zircon GdVO4 was studied in PET-OMat-S (machine-learned potential), where its unit cell volume (Z = 4) equals 341.7 Å³.
NiAs-type MgTe (space group P63/mmc) was studied in r2SCAN+rVV10, where its unit cell volume equals 104.0 Å³ and its number of atoms in the cell equals 4.
Hg3SSe2 (space group P3m1) was studied in PBE0, where its unit cell volume (12 atoms) equals 338.5 Å³.
MgHgTe2 (space group Fdd2) was studied in HSE06 hybrid DFT, where its unit cell volume equals 1104 Å³ and its number of formula units Z equals 8.